Calculated properties

Li₄NaRb₃O₄ (space group Pm, #6); SevenNet-0 (machine-learned potential); volume of the unit cell 206.1 Å³; number of formula units Z 1
NdMnReO6 (space group Pc); r2SCAN+U; volume of the unit cell (Z = 2) 237.8 Å³
AlGaAs2 (space group Pmn21); PBEsol; volume of the unit cell 183.9 Å³; number of atoms in the cell 8
Sc₂RbF₇ (space group Cmmm, #65); r2SCAN+rVV10; volume of the unit cell (Z = 2) 282.4 Å³; volume per atom 14.12 Å³
CuPt (space group Pm3̄m, #221); vdW-DF2; volume of the unit cell 30.52 Å³; number of formula units Z 1; volume per atom 15.26 Å³
PtGe (space group P6₃mc, #186); PET-OMAD-S (machine-learned potential); volume of the unit cell 68.17 Å³; number of formula units Z 2
Ni₂LaSi₂ (space group I4/mmm, #139); CHGNet 0.3.0 (machine-learned potential); volume of the unit cell (Z = 2) 163.6 Å³; volume per atom 16.36 Å³
Li₆NBr₃ (space group Fm3̄m, #225); r2SCAN; volume of the unit cell 719.6 Å³; number of formula units Z 4
AlIn₄Sb₅ (space group I4̄, #82); PBEsol; volume of the unit cell 668.4 Å³; number of atoms in the cell 20
PbCoNb (space group F4̄3m, #216); PBEsol; volume of the unit cell (Z = 4) 213.6 Å³
CuSc₂Hf (space group P4/mmm, #123); BEEF-vdW; volume of the unit cell (Z = 1) 81.11 Å³
Li₃H (space group R3̄m, #166); r2SCAN; volume of the unit cell (hexagonal axes) 166.4 Å³; number of formula units Z 3
Ti3MoSe4Te3S (space group Pm); PBE+D3(BJ); volume of the unit cell (Z = 1) 259.4 Å³
NH₆AsO₄ (space group I4̄2d, #122); HSE06+D3; volume of the unit cell (48 atoms) 443.0 Å³
SnZnTm (space group P6₃/mmc, #194); MACE-MPA-0 (machine-learned potential); volume of the unit cell 133.3 Å³; number of formula units Z 2
Ca₂Ba₂Li₄Sb₃As (space group Cm, #8); PBEsol (remark: doubtful: it relaxed to a cell whose proportions differ from the given one's by over 8%); volume of the unit cell 622.0 Å³; number of formula units Z 2
Zn6SeTe5 (space group P3m1); r2SCAN0; volume of the unit cell 330.1 Å³; number of atoms in the cell 12
BeRbBr₂Cl (space group Cmc2₁, #36); r2SCAN; volume of the unit cell 611.3 Å³; number of formula units Z 4; volume per atom 30.57 Å³
Pb₄Fe₃Ru (space group R3, #146); PBE; volume of the unit cell (hexagonal axes) 480.5 Å³; number of formula units Z 3
KCu(CN)2 (space group C2/m); r2SCAN; volume of the unit cell (Z = 2) 248.2 Å³; volume per atom 20.68 Å³
Fe₉Zr₂Er (space group R3̄m, #166); r2SCAN; volume of the unit cell (hexagonal axes, Z = 3) 525.2 Å³
TiWAgCu (space group P4mm); PBEsol; volume of the unit cell (4 atoms) 59.85 Å³
SnCaLi (space group P6̄m2, #187); r2SCAN; volume of the unit cell 225.1 Å³; number of formula units Z 3
Cs4HTeBr (space group I4mm); r2SCAN+rVV10; volume of the unit cell 614.3 Å³; number of atoms in the cell 14; volume per atom 43.88 Å³